First-principles data

- orthorhombic LaPt₃O₆ [Cmmm]: DFT-r2SCAN cell volume 259.2 Å³, number of formula units Z 2
- rhombohedral SrHgO₂ [R3̄m]: DFT-r2SCAN cell volume (hexagonal axes, Z = 3) 244.9 Å³, volume per atom 20.41 Å³
- tetragonal Ca₂ScTaO₆ [P4/mmm]: DFT (LDA) conventional cell volume 124.8 Å³, number of atoms in the cell 10
- monoclinic Sn₃Se₂Te [P2/m]: PET-OMAD-S (machine-learned potential) volume of the unit cell (12 atoms) 335.4 Å³
- orthorhombic NbCoPtAl [Pmmm]: DFT-PBEsol unit cell volume (Z = 1) 56.41 Å³
- monoclinic Ni₅AgCu₄In₂ [Cm]: DFT-HSE06 cell volume V (24 atoms) 314.3 Å³
- cubic PbMgFeH₆ [F4̄3m]: DFT-PBEsol volume of the unit cell (Z = 4) 329.3 Å³
- tetragonal Ti₂NbGa [I4/mmm]: DFT-r2SCAN conventional cell volume (8 atoms) 132.2 Å³
- orthorhombic TaVN₂ [Imm2]: MACE-MPA-0 (machine-learned potential) unit cell volume 79.72 Å³, number of atoms in the cell 8
- HfZr2S5Te [P1]: r2SCAN+D3(BJ) volume of the unit cell 220.4 Å³, number of formula units Z 1
- anatase hafnium(IV) oxide [I4₁/amd]: DFT-PBEsol cell volume 168.1 Å³, number of atoms in the cell 12, volume per atom 14.01 Å³
- epsilon-iron monosilicide: MACE-MPA-0 (machine-learned potential) volume of the unit cell 85.97 Å³, number of atoms in the cell 8, volume per atom 10.75 Å³
- Mo2N [I41/amd]: DFT-r2SCAN conventional cell volume (12 atoms) 143.5 Å³
- monoclinic Sc₄GeSeS₂ [P2/m]: DFT-r2SCAN unit-cell volume (Z = 1) 153.8 Å³
- monoclinic Ba₂PuO₆ [C2/m]: DFT-r2SCAN cell volume V (Z = 2) 315.9 Å³, volume per atom 17.55 Å³
- monoclinic Ga₂B [P2]: DFT-r2SCAN conventional cell volume (Z = 24) 1111 Å³